Simulation summary

r2SCAN+U gives CoNd2O14S2Te2 (P-1) (at 300 K) a 3rd-order/2nd-order force ratio in percent for thermal displacements with classical statistics of 14.
r2SCAN+rVV10 with HSE06 band edges predicts that Co(Ge) in ordered GeSe0.875S0.125 (P-1) (site 2i at 0.33 0.73 0.63, in the growth that favours it most) has a midgap formation energy of 1.47 eV.